Computed values

r2SCAN predicts that the (041) surface of GdReB4 (space group Pbam) (ending in 2 B over GdReB2) has a vacuum work function of 3.92 eV.